formula  symmetry  system  theory  remark  result
Rb2Co3S4  Ibam  -  r2SCAN and HSE06  -  wavenumber of the most intense infrared band 308 cm^-1; infrared intensity IIR of the strongest IR-active phonon 593 km/mol; total IR intensity 1947 km/mol; maximum polar-mode LO frequency ωLO 356 cm^-1
Cu2RuMg8  Immm, #71  -  r²SCAN  -  number of 4d electrons per ruthenium atom in filled states 8.2; EF-referenced center of mass of the occupied Ru 4d partial DOS -1.48 eV; number of 3d electrons per copper atom in filled states 9.9; EF-referenced center of mass of the occupied Cu 3d partial DOS -3.17 eV
ZnBe3SeTe3  Pm, #6  -  HSE06  -  calculated energy band gap 2.29 eV
amorphous Si49C40N11 at 2.800 g/cm³  -  -  r2SCAN+rVV10  a learned potential made the glass  k_min(300 K) in the Cahill-Pohl model 1.6 W/m-K; high-temperature k_min from the Cahill model 2.5 W/m-K; compressional wave velocity 10.3 km s⁻¹; shear wave speed 6.56 km s⁻¹
Nb8Cu  I4/mmm  -  SevenNet-0 (machine-learned potential)  without LO-TO splitting  maximum zone-center phonon frequency (no LO-TO splitting) 169 cm^-1
In2Bi4S9  P-3c1, #165  -  r2SCAN + SOC  The undoped crystal's own electrons and holes change the coefficient by 10 μV/K or more up to 10¹⁸ per cm³ at 600 K and up to 10¹⁹ at 900 K, and the second set's often at heavier doping and lower temperature too. Those values hang on the gap, and on giving electrons and holes the same relaxation time. r2SCAN usually makes a gap too narrow. HSE06 gives these bands a gap of 0.86 eV  intrinsic σ/τ along the a axis at 300 K 8e-06 ×10¹⁸ per Ω m s; intrinsic σ/τ along the a axis at 600 K 0.0089 ×10¹⁸ per Ω m s; intrinsic σ/τ along the a axis at 900 K 0.12 ×10¹⁸ per Ω m s
xenotime-type holmium arsenate  -  substitutional F impurity at the O site  HSE06  4f levels left out  (+/−) defect level above the top of the valence band 3.68 eV; (+/−) defect level below the bottom of the conduction band 2.40 eV
AuSn(10-11) deposited on BaNb7O9(001)  -  -  r2SCAN+rVV10  -  W_sep 1.04 J/m^2; minimum interfacial distance 2.36 angstrom; ΔΦ (AuSn relative to BaNb7O9) 3.41 eV
BaCoSi2  Pmmn  (100) surface, 7.7 Å film  LDA  -  DOS within ~0.2 eV of EF 0.864 states/eV per atom
CrMgRbI6  P312, #149  -  PBEsol  doubtful: two programs disagree under PBEsol  average electron effective mass 2.42 mₑ
V4TiMnO12  C2, #5  -  HSE06  -  calculated energy band gap 2.17 eV
AgZnGaSe3  Cm  -  r2SCAN+rVV10 and r2SCAN  -  αe 0.253; polaron binding energy E_pol (electron) 7.3 meV; polaron mass for electrons 0.11 mₑ; Fröhlich coupling constant α for holes 0.880; hole-polaron binding energy Eb 26 meV; polaron-renormalised hole mass 1.1 mₑ